Computed values

| Compound | Symmetry | Case | Method | Result |
|---|---|---|---|---|
| ScZrN2 | P63/mmc | - | r2SCAN+rVV10 | lowest plasma energy Ep over electric-field directions 2.62 eV; intermediate principal plasma energy normalized to the largest 0.86; planar-surface αs 62 %; light transmittance τv of a layer of thickness 10 nm under daylight illumination 57 %; −ε′/ε″ (633 nm) 0.00; optical reflectivity at a wavelength of 633 nm 27 % |
| Hf2CSe MAX phase | - | wavelength: 633, thickness: 10 | r2SCAN+rVV10 | lowest plasma energy Ep over electric-field directions 2.56 eV; intermediate principal plasma energy normalized to the largest 1; optical reflectivity at a wavelength of 633 nm 55 %; −ε′/ε″ (633 nm) 0.21; CIELAB L* 74; a* (redness/greenness) 3 |
| hexagonal Ba2SrC6F5 | P63/mmc | - | r2SCAN | lowest plasma energy Ep over electric-field directions 0.09 eV; intermediate principal plasma energy normalized to the largest 1; planar-surface αs 54 %; light transmittance τv of a layer of thickness 10 nm under daylight illumination 98 %; −ε′/ε″ (633 nm) 0.00; optical reflectivity at a wavelength of 633 nm 57 % |